Calculated properties

Compound, Space group, Theory, Unit cell volume (4 atoms) [Å³]
Sn2GeSi, Pmm2, rMS-RPBEl, 112.8